Task: estimate the PBE+D3(BJ) result for 2H-WSSe.
Answer: unit cell volume 111.2 Å³ and number of formula units Z 2

Task: estimate the r2SCAN+D4 result for silver iodide (AgI) [P-3m1].
Answer: unit cell volume (4 atoms) 130.0 Å³ and volume per atom 32.51 Å³

Q: What does PBE+D3(BJ) give for InGaS2 [R3m]?
A: The unit cell volume (hexagonal axes) is 284.3 Å³ and the number of formula units Z is 3.

Q: What does DFT (PBE) give for IrCoNiSi6 [I4mm]?
A: The volume of the unit cell (Z = 2) is 250.4 Å³ and the volume per atom is 13.91 Å³.

Q: What does SCAN give for TlInTe5 [I-4]?
A: The volume of the conventional unit cell (14 atoms) is 499.2 Å³.

Q: What does PET-OMat-S+D3(BJ) (machine-learned potential) give for Al5BN6 [P31m]?
A: The conventional cell volume is 114.7 Å³, the number of atoms in the cell is 12 and the volume per atom is 9.559 Å³.

Q: What does r2SCAN+rVV10 give for Tb4Bi3 [I-43d]?
A: The unit cell volume (Z = 4) is 817.9 Å³.

Q: What does DFT (PBEsol) give for CoNi3 [Pmmn]?
A: The unit cell volume is 83.24 Å³, the number of atoms in the cell is 8 and the volume per atom is 10.40 Å³.

Task: estimate the PET-MAD-S 1.6 (machine-learned potential) result for VRh4Pt4 [I4/mmm].
Answer: volume of the conventional unit cell (18 atoms) 257.3 Å³

Task: estimate the DFT (r2SCAN) result for Mg2HfTiIr2Zn2 [P-4m2].
Answer: volume of the unit cell 126.4 Å³ and number of formula units Z 1

Q: What does DFT (r2SCAN) give for LiCu2Sn [Pmmn]?
A: The conventional cell volume (8 atoms) is 116.2 Å³.

Q: What does DFT (LDA) give for AcTe [Pm-3m]?
A: The unit cell volume is 62.64 Å³ and the number of formula units Z is 1.

Q: What does MACE-MPA-0 (a learned potential that was trained on PBE), at its own relaxed structure and not DFT's give for monoclinic TaNi3?
A: The unit cell volume is 198.9 Å³ and the number of formula units Z is 4.

Q: What does DFT (PBE) give for Li2ScTaS4 [P2/m]?
A: The unit cell volume (8 atoms) is 135.2 Å³.

Q: What does DFT (r2SCAN) give for Ba2PtIrN2 [C2/m]?
A: The unit-cell volume (Z = 2) is 276.8 Å³ and the volume per atom is 23.07 Å³.

Q: What does rVV10 give for SnBiSbTe4 [R3m]?
A: The volume of the unit cell (hexagonal axes, 21 atoms) is 730.1 Å³.

Task: estimate the DFT (PBEsol) result for V2WMoSi8 [Cmm2].
Answer: unit cell volume 311.0 Å³, number of formula units Z 2 and volume per atom 12.96 Å³

Q: What does SevenNet-l3i5 (machine-learned potential) give for monoclinic aluminum niobate?
A: The volume of the conventional unit cell (24 atoms) is 293.6 Å³.

Task: estimate the PBE+U result for lithium iron(III) pyrophosphate (LiFeP2O7) [P2_1].
Answer: cell volume 268.4 Å³ and number of formula units Z 2

Task: estimate the PET-OMat-S (machine-learned potential) result for Co5CuSn6 [P-3m1].
Answer: volume of the conventional unit cell 211.0 Å³ and number of atoms in the cell 12

Q: What does r2SCANh give for CaTiTeO6 [P312]?
A: The conventional cell volume (Z = 1) is 114.6 Å³.

Task: estimate the DFT (r2SCAN) result for NiFeF5 [C2/m].
Answer: unit cell volume 331.0 Å³ and number of atoms in the cell 28

Q: What does DFT (PBEsol) give for Mg5ZrTa3 [Imm2]?
A: The cell volume V (Z = 2) is 362.3 Å³.

Task: estimate the hybrid DFT (HSE06) result for Cs2KNaAu2As2 [Pm].
Answer: cell volume V 274.4 Å³ and number of atoms in the cell 8

Q: What does HSE06+D3 give for LuAlCl6 [C2]?
A: The unit cell volume is 425.7 Å³, the number of atoms in the cell is 16 and the volume per atom is 26.61 Å³.

Task: estimate the DFT (r2SCAN) result for La3CuSnS7 [P63].
Answer: volume of the conventional unit cell 567.8 Å³ and number of formula units Z 2

Task: estimate the DFT (PBEsol) result for Mo3Sb [Pm-3n].
Answer: unit cell volume (8 atoms) 129.6 Å³

Q: What does r2SCAN+rVV10 give for Ni2Ir2S5 [R-3m]?
A: The unit cell volume (hexagonal axes, 216 atoms) is 3480 Å³.

Task: estimate the DFT (PBE) result for ordered Zr0.5Ti0.5Si [Pmmn].
Answer: unit cell volume (8 atoms) 133.6 Å³

Q: What does r2SCAN+D4 give for NbOBr2 [P-1]?
A: The volume of the conventional unit cell (Z = 2) is 186.4 Å³ and the volume per atom is 23.30 Å³.

Task: estimate the DFT (PBE) result for silver (Ag) [Fm-3m].
Answer: unit-cell volume (4 atoms) 71.18 Å³

Q: What does MACE-MPA-0 (machine-learned potential) give for Nb4W2CoNi [R-3m]?
A: The unit-cell volume (hexagonal axes, 24 atoms) is 381.2 Å³.